Simulation summary

BaPtBi (P63/mmc) was studied in r2SCAN+rVV10, where its site-resolved magnetic moment (Pt) equals 0.09 μB and its site-resolved magnetic moment (Bi) equals 0.04 μB.
Pu$_2$OSeBr$_2$ (No. 26) was studied in r2SCAN+rVV10, where its site-resolved magnetic moment (O) equals -0.08 μB and its site-resolved magnetic moment (Se) equals -0.08 μB.
Pa$_2$AsN$_2$ (No. 164) was studied in r2SCAN, where its site-resolved magnetic moment (Pa) equals 0.26 μB.
Within r2SCAN+rVV10, IrCs$_2$O$_2$Cl$_4$ (No. 139) is found to have a site-resolved magnetic moment (Ir) of 0.28 μB and a site-resolved magnetic moment (O) of 0.25 μB.
SrEuTcH6 (F-43m) was studied in r2SCAN, where its site-resolved magnetic moment (Eu) equals 6.59 μB and its site-resolved magnetic moment (Tc) equals -0.35 μB.
Within r2SCAN, TaAmBa$_2$O$_6$ (No. 148) is found to have a site-resolved magnetic moment (Am) of 5.36 μB.
Within r2SCAN, PbSc$_3$B$_4$O$_{12}$ (No. 155) is found to have a site-resolved magnetic moment (Pb) of 0.11 μB.
VNb$_2$Se$_2$S$_4$ (No. 156) was studied in r2SCAN+rVV10, where its site-resolved magnetic moment (V) equals 1.04 μB.